First-principles data

When Ga3SbAs2 (P3m1, #156) is calculated with PET-OMat-S (machine-learned potential), the unit cell volume (6 atoms) is 155.3 Å³.
We ran r2SCAN meta-GGA on NaGaH2 (Pnma, #62) and found that its unit cell volume (Z = 4) is 230.7 Å³.
We ran r2SCAN+rVV10 on CuMgCdInTe4 (I-4, #82) and found that its volume of the conventional unit cell is 509.8 Å³, its number of formula units Z is 2 and its volume per atom is 31.86 Å³.
When orthorhombic SiS2 (Ibam) is calculated with rev-vdW-DF2, the cell volume (12 atoms) is 290.0 Å³.
When 3R-TaS2 (R3m, #160) is calculated with rev-vdW-DF2, the unit cell volume (hexagonal axes) is 173.7 Å³ and the number of formula units Z is 3.
We ran r2SCAN meta-GGA on CaPtGe (Pnma, #62) and found that its cell volume is 235.3 Å³ and its number of formula units Z is 4.
When PtNi (R-3m, #166) is calculated with PET-OMat-S (machine-learned potential), the unit-cell volume (hexagonal axes, Z = 3) is 80.77 Å³.
We ran HSE06 hybrid DFT on SnSiO4 (I-4, #82) and found that its unit-cell volume (12 atoms) is 221.3 Å³.
When zinc-blende InAs (F-43m) is calculated with GGA-PBEsol, the unit cell volume is 226.2 Å³, the number of formula units Z is 4 and the volume per atom is 28.27 Å³.
When η2-AlCu (C2/m, #12) is calculated with GGA-PBE, the volume of the unit cell is 282.7 Å³ and the number of atoms in the cell is 20.
We ran r2SCAN meta-GGA on Sc3Ir2Zn3 (P-62m, #189) and found that its unit-cell volume is 142.0 Å³ and its number of formula units Z is 1.
We ran r2SCAN+rVV10 on Zn5CN2 (P1) and found that its unit-cell volume (Z = 10) is 1091 Å³.
We ran r2SCAN meta-GGA on α-K2ZnBr4 and found that its cell volume (14 atoms) is 475.2 Å³.
We ran r2SCAN meta-GGA on Mg2RhAs (F-43m, #216) and found that its cell volume V (16 atoms) is 256.6 Å³.
When MgBi2F12 (P-1) is calculated with r2SCAN+rVV10, the unit cell volume (Z = 1) is 198.0 Å³.
We ran rev-vdW-DF2 on TaW2S4Se2 (P3m1) and found that its cell volume V (9 atoms) is 178.2 Å³.